Pm-3m YMg(110) on P63/mmc Mg(10-10), fit 4 was studied in r2SCAN+rVV10, where its work of separation equals 1.73 J/m2, its shortest distance across the interface equals 2.98 Å and its V_CPD equals 0.0327 eV.
tetragonal TiSb2(112) on a tetragonal KInTe2(211) substrate was studied in r2SCAN+rVV10 (remark: this method failed a lab check: work of separation), where its work of separation equals 0.63 J/m2.
Within r2SCAN+rVV10, SiC(110) [F-43m] on an orthorhombic Te2SO7(010) substrate is found to have a work of separation of 0.37 J/m2, a shortest distance across the interface of 1.73 Å and an interfacial dipole of -0.02 eV.
P63mc MgTe(10-10) on Pm-3m CsHgF3(100) was studied in r2SCAN+rVV10, where its work of separation equals 1.78 J/m2, its shortest distance across the interface equals 1.87 Å and its interfacial dipole equals 0.89 eV.
hexagonal AuSn(0001) on a trigonal Ge2Sb2Te5(0001) substrate was studied in r2SCAN+rVV10 (remark: this method failed a lab check: work of separation), where its work of separation equals 1.12 J/m2.
Within r2SCAN+rVV10, Hf3Te2 in bilayer form (remark: this method failed a lab check: work of separation) is found to have a work of separation of 0.451 J/m2.
Within r2SCAN+rVV10, hexagonal TaB2(10-11) on a hexagonal Zr2InN(10-10) substrate, lattice match 3 is found to have a work of separation of 1.84 J/m2, a shortest distance across the interface of 2.44 Å and a V_CPD of 0.724 eV.
tetragonal ZrSiS(001) on a rhombohedral InSe(0001) substrate was studied in r2SCAN+rVV10 (remark: this method failed a lab check: work of separation), where its work of separation equals 0.302 J/m2.
Within r2SCAN+rVV10, Bi2O3(010) (bismite type) covered by Au(111) (remark: this method failed a lab check: a work of adhesion's change between two substrates) is found to have a work of separation of 0.590 J/m2, an adhesion work (no more than twice the surface energy of the metal) of 0.591 J/m2 and a Young–Dupré contact angle of 121 deg.
Bi(0001) on Si2N2O(010) (sinoite structure) was studied in r2SCAN+rVV10 (remark: this method failed its lab check), where its work of separation equals 0.46 J/m2 and its adhesion work (no more than twice the surface energy of the metal) equals 0.46 J/m2.
hexagonal YGa2(11-20) on a trigonal SrZn2P2(0001) substrate was studied in r2SCAN+rVV10 (remark: this method failed a lab check: work of separation), where its work of separation equals 1.58 J/m2.
rhombohedral RbNdS2(10-14) on a cubic BaF2(110) substrate, lattice match 2 was studied in r2SCAN+rVV10, where its work of separation equals 0.694 J/m2, its shortest distance across the interface equals 2.42 Å and its interfacial dipole equals 1.28 eV.
Pm-3m CsBr(110) on R3m GeTe(11-20) was studied in r2SCAN+rVV10, where its work of separation equals 0.343 J/m2, its shortest distance across the interface equals 3.27 Å and its interfacial dipole equals -1.01 eV.
Within r2SCAN+rVV10, Pm-3m BaZrO3(110) on R-3 ZnTiO3(10-14) is found to have a work of separation of 1.68 J/m2, a shortest distance across the interface of 1.87 Å and an interfacial dipole of -1.24 eV.
TiN(001) (rock salt type) covered by Re(0001) was studied in r2SCAN+rVV10, where its work of separation equals 2.77 J/m2, its adhesion work (no more than twice the surface energy of the metal) equals 2.77 J/m2, its Young–Dupré contact angle equals 98 deg and its interfacial distance equals 2.26 Å.
cubic Ag(100) on a cubic IrP3(100) substrate was studied in r2SCAN+rVV10 (remark: this method failed a lab check: work of separation), where its work of separation equals 1.65 J/m2.
Within r2SCAN+rVV10, cubic RbI(100) on a cubic ZnAl2S4(100) substrate is found to have a work of separation of 0.250 J/m2, a shortest distance across the interface of 3.08 Å and an interfacial dipole of -1.05 eV.
B-terminated ScB2(0001) (aluminium diboride type) covered by Au(001) was studied in r2SCAN+rVV10, where its work of separation equals 3.03 J/m2, its adhesion work (no more than twice the surface energy of the metal) equals 2.79 J/m2, its Young–Dupré contact angle equals 0 deg and its interfacial distance equals 2.07 Å.
Within r2SCAN+rVV10, cubic Pt(111) on a cubic Na(110) substrate, lattice match 2 is found to have a work of separation of 2.12 J/m2, a shortest distance across the interface of 2.69 Å and a V_CPD of 2.91 eV.
Within r2SCAN+rVV10, Fm-3m PbTe(100) on Pm-3m Rb3AuO(110) is found to have a work of separation of 0.296 J/m2, a shortest distance across the interface of 3.52 Å and an interfacial dipole of 2.03 eV.
Within r2SCAN+rVV10, cubic ScAuSn(110) on a monoclinic Cu2SnS3(010) substrate is found to have a work of separation of 1.57 J/m2, a shortest distance across the interface of 2.48 Å and an interfacial dipole of -0.58 eV.
trigonal Te(10-10) on an orthorhombic Rh2O3(010) substrate was studied in r2SCAN+rVV10, where its work of separation equals 1.37 J/m2, its shortest distance across the interface equals 2.16 Å and its interfacial dipole equals -1.33 eV.
Within r2SCAN+rVV10, trigonal PtTe2(0001) on a rhombohedral UO2F2(0001) substrate (remark: this method failed a lab check: work of separation) is found to have a work of separation of 0.40 J/m2.
Within r2SCAN+rVV10, tetragonal TaAs(001) on a cubic TaN(100) substrate is found to have a work of separation of 1.36 J/m2, a shortest distance across the interface of 2.19 Å and a V_CPD of 1.27 eV.